{"formula": "NiPbH6", "sg": "R-3m", "xc": "r2SCAN meta-GGA", "cell volume (hexagonal axes) [Å³]": 218.9, "number of formula units Z": 3}